DFT results

Formula	Space group	Case	Method	Remark	Conduction-band effective mass [mₑ]	expt.
InAlP2	P3m1	on the lattice of GaAlP2	LDA	-	0.33	-
MgZnO2	P4/mmm	-	PBE	-	0.24	-
Mo4TeS3Se4	-	sheet	GLLB-SC	-	0.50	-
rock-salt MgS	Fm-3m	-	revTPSS	-	0.35	-
wurtzite BN	-	-	PBE	-	0.42	-
B1 SrO	-	-	PBEsol+D3	-	0.48	electron mass 0.77 m_e (polaron, Hall mobility)
CsAu	Pm-3m	-2.4% biaxial strain in the (110) plane	WC	doubtful	0.20	-
MnAl₂Te₄	I4̄	-	r2SCAN+rVV10	-	1.49	-
Li₂Zn₂AsP	P4̄m2	1/1 superlattice	LDA	-	0.29	-
zinc-blende SiGe	F-43m	-0.5% biaxial strain in the (001) plane	PBE	-	0.27	-
CdZnTe₂	P3m1	-	PBEsol	-	0.07	-
YScInN₃	I4mm	-	r2SCAN	-	0.34	-
Cd₂SSe	P4̄m2	under uniaxial strain of +2% in the [001] direction	rev-vdW-DF2	-	0.07	-
half-Heusler ZrCoBi	-	-	PBEsol	-	1.61	-
ScGa₂AlN₄	Cmmm	-	LDA	-	0.21	-
GaAlP₂	R3m	fixed InAlP₂ cell	PBEsol	-	0.10	-
anti-K2NiF4-type Ba₄Sb₂O	-	-	r2SCAN+rVV10	-	0.25	-
Ga₂GeS₄	P3̄m1	-	r2SCAN+rVV10	-	0.35	-
CuBr	P6₃mc	fixed CuCl cell	GFN1-xTB (tight binding)	-	0.24	unstrained CuBr (F-43m): electron mass 0.28 m_e (from emission band temperature shift, exciton-electron collision emission)
rhombohedral KNbO₃	R3m	at 2 gigapascals	r2SCAN+rVV10	-	0.65	-
antifluorite Na₂Se	-	at 0.5 gigapascals	vdW-DF	-	0.26	-
rocksalt LiCl	Fm3̄m	at 2 gigapascals	PBEsol	doubtful	0.43	-
B₃Sb₂As	Imm2	-	PBEsol	-	0.30	-
antifluorite Na₂Te	-	at 4 gigapascals	r2SCAN+D3(BJ)	-	0.24	-